Simulation summary

r2SCAN meta-GGA run on ThCu2Sn2 (P4/nmm) finished: states at the Fermi level = 0.22 per eV per atom
r²SCAN+rVV10 run on amorphous Si0.68Sr0.24B0.08O0.54N0.78 (remark: a learned potential made the glass) finished: mean bond length = 2.031 Å, formation energy = -1.895 eV/atom
r²SCAN+rVV10 run on Ba7TeSe5 (Cmcm) finished: electrons outside the atoms per formula unit = 0.23
r2SCAN meta-GGA run on AgIn6Sn2 (C2/m) finished: electrons per atom (filled shells, Sn 5s) = 1.5, band centre from the Fermi level (filled shells, Sn 5s) = -6.77 eV, electrons per atom (filled shells, Sn 5p) = 2.4, band centre from the Fermi level (filled shells, Sn 5p) = -3.07 eV
AM05 run on Ni2PtAl3 (P3m1) finished: formation energy = -0.4 eV per atom
HSE06 hybrid DFT run on Cd4BeS5 (I-4), beryllium self-interstitial (remark: further charges may be stable) finished: transition level above valence band (+2/+1) = 2.47 eV, transition level below conduction band (+2/+1) = 0.13 eV, transition level above valence band (+1/0) = 2.56 eV, transition level below conduction band (+1/0) = 0.03 eV
EAM (force field) run on delta-Pd2Al3 (P-3m1), +2% biaxial strain in the (11-20) plane finished: energy relative to the unstrained cell = -8.270 meV/atom, mean in-plane stress, positive in tension = -2.312 GPa
r2SCAN meta-GGA run on LaRhAl6 (P4/mmm) finished: states at the Fermi level per eV per atom of its element (La 5d) = 0.37, states at the Fermi level per eV per atom of its element (La 4f) = 0.091, states at the Fermi level per eV per atom of its element (Rh 4d) = 0.23, states at the Fermi level per eV per atom of its element (Al 3p) = 0.22
r²SCAN+rVV10 with HSE06 band edges run on ScInTe3 (Cmc21), fluorine on the tellurium site, site 4a at 0 0.4 0.69 finished: zero phonon line (electron capture at charge 0) = 0.69 eV, relaxation energy (electron capture at charge 0) = 0.36 eV, mean phonon energy (electron capture at charge 0) = 15 meV, lower bound on the Huang Rhys factor (electron capture at charge 0) = 23.9, classical barrier to nonradiative capture (electron capture at charge 0) = 0.08 eV, emission peak if radiative (electron capture at charge 0) = 0.33 eV
r²SCAN+rVV10 run on Sr3TeSe2 (P-3m1) finished: bulk over shear modulus = 1.53, longitudinal sound speed = 4.14 km/s, transverse sound speed = 2.45 km/s, mean sound speed = 2.71 km/s, Debye temperature = 253 K, minimum lattice thermal conductivity = 0.49 W/(m K)
r²SCAN+U+rVV10 run on PbCu6O2(SeO3)2Cl5 (C2/m) finished: magnetic moment = 0.0 μB per atom
r²SCAN+rVV10 shifted to the HSE06 gap run on CsRbTiSe2S (C2/m) finished: theoretical onset above band gap = 0.07 eV, onset of direct absorption at 10 per μm = 3.16 eV, direct absorption at 589 nm = 0.00 per μm, efficiency of an ideal solar cell 0.5 μm thick by direct absorption = 15.1 %
HSE06 hybrid DFT run on Y4Ga2O9 (P21/c), gallium self-interstitial finished: transition level above valence band (+3/+1) = 3.12 eV, transition level below conduction band (+3/+1) = 2.21 eV
r2SCAN meta-GGA run on LaPd2Al2 (P4/nmm) finished: field gradient Vzz (La) = 4.00 ×10²¹ V/m², field gradient's asymmetry (La) = 0.00, quadrupole coupling size (La) = 19.9 MHz, highest NQR line (La) = 4.27 MHz
r²SCAN+rVV10 run on SnGe2Te3 (P-3m1) finished: energy above hull = 36 meV/atom, cohesive energy = 3.29 eV/atom, density = 6.43 g/cm³, formation energy with spin-orbit coupling = -0.095 eV/atom
r2SCAN meta-GGA run on La3Au8In3 (Immm) finished: permittivity at 633 nm (ε1) = -11, permittivity at 633 nm (ε2) = 16
r2SCAN meta-GGA run on In5Ga2Sn2 (C2/m), 119Sn Mössbauer spectrum finished: isomer shift against CaSnO3 or SnO2 (Sn) = 2.68 mm/s, quadrupole splitting (Sn) = -0.30 mm/s, field gradient Vzz (Sn) = 3.57 ×10²¹ V/m², field gradient's asymmetry (Sn) = 0.24
r2SCAN meta-GGA run on Zr3C2As (P63/mmc) finished: interband ε2 (3 eV) = 12, interband ε2 (5 eV) = 8.5
r²SCAN+rVV10 with HSE06 band edges run on spinel Er2MgSe4, erbium self-interstitial, in the growth that favours it most (remark: further charges may be stable) finished: formation energy with Fermi level at valence band top (charge +3) = -4.05 eV, formation energy with Fermi level at valence band top (charge +2) = -2.42 eV, formation energy with Fermi level at valence band top (charge +1) = -0.35 eV, formation energy with Fermi level at valence band top (charge 0) = 1.80 eV
r²SCAN with HSE06 band edges run on BaAl2Sb2O7 (R32), vacant oxygen site, site 18f at -0.0 0.59 0.07 finished: zero phonon line (electron capture at charge +1) = 2.65 eV, relaxation energy (electron capture at charge +1) = 0.91 eV, mean phonon energy (electron capture at charge +1) = 56 meV, lower bound on the Huang Rhys factor (electron capture at charge +1) = 16.1, classical barrier to nonradiative capture (electron capture at charge +1) = 0.83 eV, emission peak if radiative (electron capture at charge +1) = 1.74 eV
r2SCAN meta-GGA run on aluminum diboride (P6/mmm), -0.5% uniaxial strain along [0001] finished: mean transverse strain = -0.024 %
r2SCAN meta-GGA run on Ca3Mg2Sn4 (C2/m) finished: electrons per atom (filled shells, Sn 5s) = 1.6, band centre from the Fermi level (filled shells, Sn 5s) = -7.47 eV, electrons per atom (filled shells, Sn 5p) = 3.8, band centre from the Fermi level (filled shells, Sn 5p) = -2.22 eV
r2SCAN meta-GGA run on silicon dioxide (P-1), (001) facet, terminated by O over Si finished: filled surface states above valence top = 3.10 eV, empty surface states below conduction bottom = 0.83 eV, tensile surface stress averaged over directions = 0.1 N/m
CCSD(T) embedded in RPA+ run on rutile stannic oxide, interstitial lithium (Li_i) diffusion, singly positive (remark: this method missed its lab check) finished: migration barrier (along [0 0 1]) = 0.14 eV
r2SCAN meta-GGA run on CaHfSi2O7 (C2) finished: refractive indices for light polarised (at θ = 19° from z and φ = 180° from x) = 1.735, refractive indices for light polarised (along b) = 1.771, refractive indices for light polarised (at θ = 71° from z and φ = 0° from x) = 1.781
MACE-MPA-0 (machine-learned potential) run on V5RuGe2 (P-4m2) finished: elastic constant C44 = 75.27 GPa, Poisson's ratio (Hill average) = 0.298, longitudinal speed of sound in a polycrystal = 6.103 km/s, transverse speed of sound in a polycrystal = 3.275 km/s, elastic Debye temperature = 459.9 K
r²SCAN+rVV10 with HSE06 band edges run on Cs2Te3 (Cmc21), nitrogen on the tellurium site, site 4a at 0 0.28 0.65, in the growth that favours it most finished: formation energy with Fermi level at valence band top (charge +1) = 3.67 eV, formation energy with Fermi level at valence band top (charge 0) = 3.89 eV, formation energy with Fermi level at valence band top (charge -1) = 5.16 eV
r2SCAN meta-GGA run on spinel MnSc2Se4, at 300 K finished: median free path (heat carriers) = 110 nm, median speed (heat carriers) = 2.2 km/s, median lifetime (heat carriers) = 38 ps
r²SCAN+rVV10 run on YMnInTe3 (Pnma) finished: distance to the next valence band of its spin = 0.00 eV
r2SCAN meta-GGA run on Sc4Ru2PtSn (R-3m) finished: colour CIELAB (L*) = 69, colour CIELAB (a*) = 1, colour CIELAB (b*) = -1, colour CIELAB (C*) = 1
r²SCAN+rVV10 run on Sn2As2Te5 (P-3m1) finished: bulk over shear modulus = 1.48, longitudinal sound speed = 3.43 km/s, transverse sound speed = 2.05 km/s, mean sound speed = 2.26 km/s, Debye temperature = 218 K, minimum lattice thermal conductivity = 0.44 W/(m K)
r²SCAN+rVV10 shifted to the HSE06 gap run on Cm2GeCl2 (P-3m1) finished: theoretical onset above band gap = 0.24 eV, onset of direct absorption at 10 per μm = 0.92 eV, direct absorption at 589 nm = 20 per μm, efficiency of an ideal solar cell 0.5 μm thick by direct absorption = 13.2 %